Calculated properties

When Ag2GaAlS4 in I-4 is calculated with DFT (PBEsol), the conventional cell volume is 333.0 Å³ and the number of atoms in the cell is 16.
When HfZr2N4 in Pnma, #62 is calculated with r2SCAN meta-GGA, the conventional cell volume is 346.4 Å³, the number of formula units Z is 4 and the volume per atom is 12.37 Å³.
When Mg3Ga in I4/mmm, #139 is calculated with r2SCAN meta-GGA, the conventional cell volume (8 atoms) is 162.2 Å³.
When Mo5Se8Te2 in Cm, #8 is calculated with rVV10, the conventional cell volume is 673.6 Å³ and the number of formula units Z is 2.
We ran r2SCAN meta-GGA on Li2Sr3Ni5N4 in Immm, #71 and found that its conventional cell volume (28 atoms) is 458.4 Å³.
We ran PW91 on AgPt3B in P6/mmm and found that its conventional cell volume (Z = 2) is 150.2 Å³.
We ran optB88-vdW on Sn2S2SeTe in P1, #1 and found that its conventional cell volume is 163.5 Å³ and its number of atoms in the cell is 6.
We ran PET-OMat-S (machine-learned potential) on Mg2ZnBN3 in P6_3/mmc, #194 and found that its conventional cell volume is 173.6 Å³ and its number of atoms in the cell is 14.
We ran r2SCAN meta-GGA on OsRh31Ge16 in Pm and found that its conventional cell volume is 667.2 Å³ and its number of formula units Z is 1.
When AgAu3Hg4S4 in P-1 is calculated with PET-MAD-S 1.6 (machine-learned potential), the conventional cell volume is 297.6 Å³, the number of formula units Z is 1 and the volume per atom is 24.80 Å³.
When Li3C12Te in P-3m1, #164 is calculated with r2SCAN meta-GGA, the conventional cell volume is 191.4 Å³ and the number of atoms in the cell is 16.
When YScC in P2/m, #10 is calculated with HSE06 hybrid DFT, the conventional cell volume is 121.9 Å³, the number of formula units Z is 2 and the volume per atom is 20.32 Å³.
When La8Cu2Au in C2/m, #12 is calculated with r2SCAN meta-GGA, the conventional cell volume is 671.0 Å³ and the number of atoms in the cell is 22.
We ran DFT (PBE) on CaCuO2 in Cmcm, #63 and found that its conventional cell volume is 207.8 Å³ and its number of formula units Z is 4.
When 2H-silicon carbide in P6_3mc, #186 is calculated with r2SCAN meta-GGA, the conventional cell volume (4 atoms) is 41.31 Å³.
When B19 MoPt is calculated with PET-OMAD-S (machine-learned potential), the conventional cell volume is 59.43 Å³ and the number of formula units Z is 2.
When Sr2RuSnO6 in P4/mmm is calculated with DFT-LDA, the conventional cell volume (Z = 1) is 123.4 Å³.
We ran DFT (PBEsol) on B5N4P in I-4m2, #119 and found that its conventional cell volume is 137.2 Å³ and its number of formula units Z is 2.
When arsenic pentoxide in C2/c, #15 is calculated with r2SCAN meta-GGA, the conventional cell volume is 321.4 Å³ and the number of atoms in the cell is 28.
When theta-alumina in C2/m, #12 is calculated with r2SCAN meta-GGA, the conventional cell volume (20 atoms) is 187.0 Å³ and the volume per atom is 9.351 Å³.
We ran DFT (PBE) on GaBP2 in R3m, #160 and found that its conventional cell volume (hexagonal axes) is 193.0 Å³ and its number of atoms in the cell is 12.
We ran HSE12s on InGaAl4N4P2 in Cm, #8 and found that its conventional cell volume is 341.5 Å³ and its number of formula units Z is 2.
When Al2PAs in P-4m2 is calculated with AM05, the conventional cell volume is 86.86 Å³ and the number of formula units Z is 1.
We ran r2SCAN meta-GGA on SnPb3S4 in Pm-3m, #221 and found that its conventional cell volume is 209.6 Å³, its number of formula units Z is 1 and its volume per atom is 26.20 Å³.